Simulation summary

We ran r2SCAN+rVV10 and r2SCAN on PdCs₂I₂Cl₄ (I4/mmm, no. 139) and found that its electron Frohlich coupling is 1.83, its electron polaron binding is 23 meV, its electron polaron mass is 0.34 m_e, its hole Frohlich coupling is 3.55 and its hole polaron binding is 46 meV.
When AuY₂Ge₃ (Fmmm, no. 69) is calculated with r2SCAN, the states at the Fermi level per eV per atom of its element (Y 4d) is 0.57, the states at the Fermi level per eV per atom of its element (Au 5d) is 0.076, the states at the Fermi level per eV per atom of its element (Ge 4s) is 0.041 and the states at the Fermi level per eV per atom of its element (Ge 4p) is 0.11.